{"compound": "Zn4SSeTe2", "space_group": "Cm", "method": "LDA", "unit-cell volume [Å³]": 372.0, "number of formula units Z": 2}